Computed values

When KZn4(PO4)3 [Pccn, #56] is calculated with DFT-r2SCAN, the calculated smallest valence-to-conduction band separation at the same k-point is 4.24 eV.

We ran DFT-HSE06 on SnMoO2S2 [P3m1] and found that its calculated smallest valence-to-conduction band separation at the same k-point is 1.67 eV.

We ran DFT-HSE06 on PbNi2F6 [P-31m] and found that its calculated smallest valence-to-conduction band separation at the same k-point is 5.71 eV and its calculated energy gap including spin-orbit interaction is 5.37 eV.

We ran DFT-HSE06 on LiYSiO4 [P21/c, #14] and found that its calculated smallest valence-to-conduction band separation at the same k-point is 6.98 eV and its calculated energy gap including spin-orbit interaction is 6.98 eV.

We ran r2SCAN+rVV10 on C12H12CdI2N2 [C2/c, #15] and found that its calculated smallest valence-to-conduction band separation at the same k-point is 2.59 eV and its calculated energy gap including spin-orbit interaction is 2.35 eV.

When Ag2CuAsSe2S2 [Pmn21, #31] is calculated with DFT-HSE06, the calculated smallest valence-to-conduction band separation at the same k-point is 0.89 eV.

When C16H14N8S2 [P21/c, #14] is calculated with DFT-HSE06, the calculated smallest valence-to-conduction band separation at the same k-point is 4.51 eV and the calculated energy gap including spin-orbit interaction is 4.46 eV.

We ran DFT-HSE06 on LiBaF4 [P-1, #2] and found that its calculated smallest valence-to-conduction band separation at the same k-point is 3.32 eV.

When KYMgBr6 [P-31c, #163] is calculated with DFT-HSE06, the calculated smallest valence-to-conduction band separation at the same k-point is 5.55 eV, the calculated energy gap including spin-orbit interaction is 5.39 eV and the calculated minimum direct band gap with spin-orbit coupling is 5.39 eV.

We ran r2SCAN+U on Ca2MnWO6 [R3, #146] and found that its calculated smallest valence-to-conduction band separation at the same k-point is 2.52 eV and its calculated energy gap including spin-orbit interaction is 2.34 eV.

We ran DFT-HSE06 on Li2MgRuO4 [P2/m, #10] and found that its calculated smallest valence-to-conduction band separation at the same k-point is 2.26 eV.

We ran DFT-HSE06 on KBaPSe4 [Pnma, #62] and found that its calculated smallest valence-to-conduction band separation at the same k-point is 2.05 eV.

When C20H28MgNa2O26 [C2/m, #12] is calculated with DFT-HSE06, the calculated smallest valence-to-conduction band separation at the same k-point is 3.57 eV and the calculated energy gap including spin-orbit interaction is 3.57 eV.

When NaPbP3O9 [P-1, #2] is calculated with DFT-HSE06, the calculated smallest valence-to-conduction band separation at the same k-point is 6.22 eV, the calculated energy gap including spin-orbit interaction is 5.62 eV and the calculated minimum direct band gap with spin-orbit coupling is 5.68 eV.

When C8H6F8N4O8 [P21/c, #14] is calculated with DFT-HSE06, the calculated smallest valence-to-conduction band separation at the same k-point is 5.78 eV and the calculated energy gap including spin-orbit interaction is 5.74 eV.

We ran DFT-HSE06 on SrAs2O6 [P-31m, #162] and found that its calculated smallest valence-to-conduction band separation at the same k-point is 5.87 eV.